Computed values

We ran DFT-r2SCAN on Mg$_2$Pt$_2$Ga$_3$ [C2/m] and found that its minimum Pt–Ga interatomic distance is 2.53 Å and its minimum Mg–Pt interatomic distance is 2.73 Å.
We ran DFT-r2SCAN on Ti3Pd3Pt2 [Pmmm] and found that its D(E$_F$) with spin-orbit interaction is 0.54 per eV per atom.